Simulation summary

- La$_{3}$In$_{5}$O$_{12}$ (space group Ia-3d): r²SCAN EFG V$_{zz}$ (La) 5.52 ×10²¹ V/m², EFG asymmetry (La) 0.28, magnitude of e²qQ/h at the La site 27.5 MHz, highest pure quadrupole resonance frequency of lanthanum 5.85 MHz, EFG V$_{zz}$ (O) 5.72 ×10²¹ V/m², EFG asymmetry (O) 0.71
- Mg$_{2}$CdZnS$_{4}$ (space group I-42m): r²SCAN wavenumber shift per unit pressure of the highest-lying mode 10.1 cm-1/GPa, mode Grüneisen parameter γ of the highest optical phonon 1.87, minimum phonon Gruneisen parameter with a low-frequency cutoff of 50 cm-1 -1.1, incompressibility 64 GPa
- Te$_{53}$Ge$_{26}$P$_{14}$Si$_{7}$ glass: r²SCAN with HSE06's shift (remark: a learned potential made the glass) RI at 1550 nm 4.259
- Sc3MgPtP5 (space group Cm): r²SCAN+rVV10 mass density 4.71 g/cc, energy above the lowest-energy combination of other phases 227 meV atom⁻¹, atomisation energy per atom 4.95 eV atom⁻¹, total density of states (TDOS) at E$_{F}$ 0.04 per eV per atom
- AgRuBrCl$_{6}$ (space group P1): r²SCAN+rVV10 average volume per atom 28 Å^3/atom
- Zr5Ga3S (space group P63/mcm): r²SCAN L* (CIELAB colour) 76, CIELAB a* (+ red, − green) 1, colour coordinate b* 4, CIELAB chroma C* 4
- trigonal CeMnIrO₆ (space group P3̄1c, #163): r²SCAN+U Mn spin moment magnitude (with SOC) 4.01 μB, Ir spin moment magnitude (with SOC) 0.84 μB, O spin moment magnitude (with SOC) 0.17 μB, total spin magnetic moment with spin-orbit coupling 2.17 μB per formula unit
- Hf4NiZn3 (space group P4/mmm): r²SCAN magnetic moment 0.0 Bohr magnetons per atom
- Nb$_{2}$ON$_{2}$F (space group C2/m): r²SCAN K$_{0}$ 124 GPa
- PdGaSn$_{3}$ (space group C2/m): r²SCAN d$_{NN}$(Pd–Ga) 2.53 Å, d$_{NN}$(Pd–Sn) 2.76 Å
- Ruddlesden-Popper SrLa$_{2}$Al$_{2}$O$_{7}$ (space group I4/mmm), interstitial hydrogen atom, in the growth limit that most favours this defect: r²SCAN with HSE06 band edges formation energy at the VBM for charge state +1 -1.09 eV, formation energy at the VBM for charge state -1 4.83 eV
- ZnBe2S3 (space group Fdd2), S vacancy, site 16b at 0.02 0.42 0.62, in the growth that favours it most: r²SCAN with HSE06 band edges formation energy at the VBM for charge state +2 -1.21 eV, formation energy at the VBM for charge state +1 0.63 eV, formation energy at the VBM for charge state 0 1.97 eV, formation energy at the VBM for charge state -1 5.78 eV, formation energy at the VBM for charge state -2 9.73 eV, formation energy at the VBM for charge state -3 14.64 eV